DFT (r2SCAN) gives ScZrVB6 [P-6m2] a cell volume (9 atoms) of 84.24 Å³. revPBE+D3(BJ) gives SnC3 [P-6m2] a cell volume (4 atoms) of 58.80 Å³. r2SCAN+rVV10 gives kesterite copper zinc tin sulphide a unit cell volume (16 atoms) of 313.3 Å³. MACE-MPA-0 (machine-learned potential) gives NbCo [Pm-3m] a conventional cell volume (2 atoms) of 29.26 Å³. DFT-PBEsol predicts that Hf3TaC4 [Pmmm] has a cell volume (8 atoms) of 94.82 Å³ and a volume per atom of 11.85 Å³. DFT (r2SCAN) gives Sr2AuP [R3m] a unit cell volume (hexagonal axes, Z = 3) of 382.9 Å³. DFT-PBEsol predicts that GaAl6NAs6 [Cm] has a volume of the conventional unit cell of 574.9 Å³, a number of atoms in the cell of 28 and a volume per atom of 20.53 Å³. DFT (r2SCAN) gives V12Al3C8 [P63/mcm] a cell volume (Z = 2) of 495.9 Å³. hybrid DFT (HSE06) predicts that NaSr3Pd [I4mm] has a unit cell volume of 443.5 Å³ and a number of atoms in the cell of 10. r2SCAN+rVV10 predicts that InH3Br6 [R-3] has a cell volume V (hexagonal axes, Z = 6) of 1542 Å³. DFT (r2SCAN) predicts that Ba3Sr3P3ICl2 [Cm] has a cell volume V (Z = 2) of 830.9 Å³ and a volume per atom of 34.62 Å³. DFT-PBE gives Os2GaP [P21] a volume of the conventional unit cell of 115.8 Å³, a number of atoms in the cell of 8 and a volume per atom of 14.47 Å³. DFT (r2SCAN) gives Ti2O2(SO4)(OH)2·2H2O [C2/c] a conventional cell volume of 828.4 Å³ and a number of atoms in the cell of 76. DFT-PBEsol predicts that Ir6Al5Si [Cmmm] has a unit cell volume (24 atoms) of 320.0 Å³. DFT-PBEsol gives CuAlW2O8 [C2/c] a unit cell volume (48 atoms) of 498.1 Å³ and a volume per atom of 10.38 Å³. DFT (r2SCAN) gives CaPd3Bi3 [C2/m] a cell volume V of 657.4 Å³ and a number of formula units Z of 4. DFT (r2SCAN) predicts that Re2BeAl [P4mm] has a volume of the unit cell (Z = 1) of 52.00 Å³ and a volume per atom of 13.00 Å³. MACE-MPA-0 (machine-learned potential) predicts that ordered SnS1.25Se0.75 [R3m] has a conventional cell volume (hexagonal axes) of 915.1 Å³, a number of atoms in the cell of 36 and a volume per atom of 25.42 Å³. DFT (r2SCAN) predicts that Ir3Pd3Pt4H2 [P-4m2] has a volume of the unit cell of 155.3 Å³, a number of formula units Z of 1 and a volume per atom of 12.94 Å³. r2SCAN+SOC predicts that CaYZn4 [Immm] has a unit cell volume of 246.6 Å³ and a number of formula units Z of 2. PET-MAD-S 1.6 (machine-learned potential) gives NbAl2 [P2/m] a cell volume V (Z = 2) of 98.86 Å³ and a volume per atom of 16.48 Å³. DFT (LDA) predicts that MgCdZn2Te4 [Amm2] has a volume of the conventional unit cell (16 atoms) of 485.0 Å³. MS-B86bl gives LiNbRhTl [F-43m] a unit cell volume (16 atoms) of 255.7 Å³. HSE06+D3(BJ) predicts that C6H6 [Pbca] has a cell volume V (48 atoms) of 457.0 Å³. DFT (r2SCAN) predicts that NiPd5In4 [C2/m] has a conventional cell volume of 371.2 Å³ and a number of atoms in the cell of 20. HSE12 predicts that La2RhCuB2N2 [P-4m2] has a unit cell volume (Z = 1) of 109.5 Å³. DFT-PBEsol gives Heusler ScCu2In [Fm-3m] a unit cell volume (16 atoms) of 252.6 Å³. DFT-PBEsol predicts that CsAg2PS4 [C2] has a unit cell volume (16 atoms) of 423.2 Å³. MACE-MPA-0+D3(BJ) (machine-learned potential) gives α-quartz silicon(IV) oxide [P3221] a volume of the conventional unit cell of 113.8 Å³ and a number of atoms in the cell of 9. hybrid DFT (HSE06) predicts that Ti2NiAl9 [P-1] has a unit cell volume (Z = 1) of 185.0 Å³ and a volume per atom of 15.42 Å³. r2SCAN+rVV10 predicts that YAgS2 [P-421m] has a unit cell volume (8 atoms) of 172.7 Å³. r2SCAN+rVV10 gives wurtzite lithium bromide a unit cell volume (Z = 2) of 97.96 Å³.